Q: What does r2SCAN+U give for VLi3Cs2O4 (Ibam, #72) (temperature: 300)?
A: The relative weight of four-phonon (4ph) interactions in the overall scattering of heat-conducting phonons at 300 K from r2SCAN+U is 14 % and the mean free path at which the normalized cumulative κ_ph reaches 0.5 at 300 K in r²SCAN+U BTE calculations is 5.0 nm.